DFT results

* PdTa<sub>2</sub>O<sub>6</sub> (palladium tantalum oxide) in Cmmm, no. 65: GGA-PBEsol reflectance (589 nm) 18.91 %, real refractive index (589 nm) 2.349, extinction coefficient k at 589 nm 0.610, real refractive index (193 nm) 1.784, extinction coefficient k at 193 nm 1.242